First-principles data

Within r2SCAN+rVV10 with HSE06 band edges, substitutional N on the Se site in Ag1 Al1 Mg2 Se4 (I-42m, tetragonal) (remark: further charges may be stable) is found to have a transition level above valence band (0/-1) of 0.74 eV and a transition level below conduction band (0/-1) of 2.17 eV.
Substitutional F on the O site in pseudowollastonite-type barium germanate (C2/c, monoclinic) (site 8f at 0.22 0.41 0.39) was studied in HSE06, where its transition level above valence band (+1/-1) equals 3.69 eV and its transition level below conduction band (+1/-1) equals 1.73 eV.
Substitutional C on the N site in Ca3 Ga2 N4 (C2/c, monoclinic) (site 8f at 0.12 0.33 0.02) was studied in HSE06, where its transition level above valence band (0/-1) equals 1.09 eV and its transition level below conduction band (0/-1) equals 2.09 eV.
Within r2SCAN+rVV10 with HSE06 band edges, a Sn antisite on the Zn site in Ag2 Sn1 Te4 Zn1 (I-4, tetragonal) (remark: further charges may be stable) is found to have a transition level above valence band (+2/+1) of 0.34 eV, a transition level below conduction band (+2/+1) of 0.54 eV, a transition level above valence band (+1/0) of 0.53 eV and a transition level below conduction band (+1/0) of 0.35 eV.
Cu vacancy in LaBiCu2O2Se2 (P4mm) was studied in r2SCAN with HSE06 band edges, where its transition level above valence band (0/-1) equals 0.01 eV and its transition level below conduction band (0/-1) equals 1.00 eV.
Within r2SCAN with HSE06 band edges, Mg on Ba's site in BaMg(CO3)2 (R-3c) (remark: further charges may be stable) is found to have a transition level above valence band (+1/0) of 1.08 eV and a transition level below conduction band (+1/0) of 5.20 eV.
Within HSE06, substitutional In on the Cd site in ordered Mg$_{0.5}$Cd$_{0.5}$Te$_{0.5}$Se$_{0.5}$ (R3m, rhombohedral) (remark: further charges may be stable) is found to have a transition level above valence band (+1/-1) of 1.79 eV and a transition level below conduction band (+1/-1) of 0.04 eV.
Within r2SCAN, a C–Mg defect pair (C$_{Si}$–Mg$_{Si}$) in beta-silicon nitride (P6$_{3}$/m, hexagonal) is found to have a transition level above valence band (0/-1) of 1.12 eV and a transition level above valence band (-1/-2) of 1.66 eV.
Within HSE06, substitutional Ge on the Sb site in Ag1 Ba2 Sb1 (Fm-3m, cubic) is found to have a transition level above valence band (0/-1) of 0.00 eV and a transition level below conduction band (0/-1) of 0.48 eV.
Substitutional C on the Sc site in a-O$_{60}$Sc$_{40}$ (mean over sites) was studied in HSE06 (remark: this method failed its lab check; a learned potential made the glass), where its transition level above valence band (+1/0) equals 4.56 eV, its transition level below conduction band (+1/0) equals 0.93 eV, its transition level above valence band (0/-1) equals 3.35 eV, its transition level below conduction band (0/-1) equals 2.13 eV, its transition level above valence band (+1/-1) equals 3.95 eV and its transition level below conduction band (+1/-1) equals 1.53 eV.
Within r2SCAN with HSE06 band edges, a native Ga interstitial in ordered In$_{0.25}$Ga$_{1.75}$O$_{3}$ (P-1, triclinic) (remark: further charges may be stable) is found to have a transition level above valence band (+3/+1) of 3.54 eV.
Substitutional Nb on the Hf site in ordered Sr$_{0.25}$Ca$_{0.75}$HfO$_{3}$ (Pm, monoclinic) (site 2c at 0.49 0.25 0.96) was studied in HSE06, where its transition level above valence band (+1/0) equals 4.28 eV, its transition level below conduction band (+1/0) equals 1.79 eV, its transition level above valence band (0/-1) equals 4.89 eV, its transition level below conduction band (0/-1) equals 1.18 eV, its transition level above valence band (-1/-2) equals 5.61 eV and its transition level below conduction band (-1/-2) equals 0.46 eV.
Within HSE06, Si vacancy in BaSi7N10 (Pc) (site 2a at 0.42 0.03 0.34) (remark: further charges may be stable) is found to have a transition level above valence band (-2/-3) of 2.29 eV, a transition level below conduction band (-2/-3) of 2.98 eV, a transition level above valence band (-3/-4) of 3.28 eV and a transition level below conduction band (-3/-4) of 1.99 eV.
Within r2SCAN with HSE06 band edges, a native Ca interstitial in rocksalt calcium sulfide (remark: further charges may be stable) is found to have a transition level above valence band (+2/+1) of 3.21 eV, a transition level below conduction band (+2/+1) of 0.20 eV, a transition level above valence band (+1/0) of 3.37 eV and a transition level below conduction band (+1/0) of 0.05 eV.
Within HSE06, substitutional C on the O site in dicalcium hexaborate (P2$_{1}$/c, monoclinic) (site 4e at 0.11 0.64 0.03) (remark: further charges may be stable) is found to have a transition level above valence band (+4/+2) of 1.04 eV, a transition level below conduction band (+4/+2) of 6.48 eV, a transition level above valence band (+2/+1) of 2.40 eV, a transition level below conduction band (+2/+1) of 5.12 eV, a transition level above valence band (+1/0) of 2.85 eV and a transition level below conduction band (+1/0) of 4.67 eV.
Within HSE06, As vacancy in Al2SbAs (P-4m2) is found to have a transition level above valence band (+1/-1) of 0.76 eV and a transition level below conduction band (+1/-1) of 0.62 eV.
Within r2SCAN+rVV10 with HSE06 band edges, substitutional F on the Se site in Ga2 Mg2 S4 Se1 (P-3m1, trigonal) is found to have a transition level above valence band (+1/0) of 1.31 eV and a transition level below conduction band (+1/0) of 0.03 eV.
Within HSE06, substitutional Er on the Cu site in Cu2 Mg1 S4 Si1 (Pmn2$_{1}$, orthorhombic) (remark: 4f levels left out) is found to have a transition level above valence band (+2/0) of 1.67 eV, a transition level below conduction band (+2/0) of 1.39 eV, a transition level above valence band (0/-2) of 2.57 eV and a transition level below conduction band (0/-2) of 0.49 eV.
Within r2SCAN with HSE06 band edges, N on O's site in scheelite-type BaMoO4 (I41/a) is found to have a transition level above valence band (+3/+2) of 1.17 eV, a transition level below conduction band (+3/+2) of 4.41 eV, a transition level above valence band (0/-1) of 2.55 eV and a transition level below conduction band (0/-1) of 3.03 eV.
Within DD-RSH-CAM, a vacancy on the Ba sublattice in Ba1 Hf1 O9 Si3 (P-6c2, hexagonal) (remark: further charges may be stable) is found to have a transition level above valence band (-1/-2) of 2.77 eV and a transition level below conduction band (-1/-2) of 6.06 eV.
Substitutional Li on the Sn site in tin telluride (Pnma, orthorhombic) was studied in HSE06, where its transition level above valence band (0/-1) equals 0.00 eV and its transition level below conduction band (0/-1) equals 0.47 eV.
Substitutional C on the N site in N6 Sr5 Ti2 (C2/c, monoclinic) (site 8f at 0.21 0.1 0.43) was studied in HSE06, where its transition level above valence band (0/-1) equals 1.21 eV and its transition level below conduction band (0/-1) equals 1.38 eV.
Within r2SCAN with HSE06 band edges, interstitial H in BeCN2 (I-42d) is found to have a transition level above valence band (+1/-1) of 2.88 eV and a transition level below conduction band (+1/-1) of 2.93 eV.
Within r2SCAN with HSE06 band edges, substitutional Br on the Se site in ullmannite-type IrSbSe (remark: further charges may be stable) is found to have a transition level above valence band (+1/0) of 1.87 eV and a transition level below conduction band (+1/0) of 0.04 eV.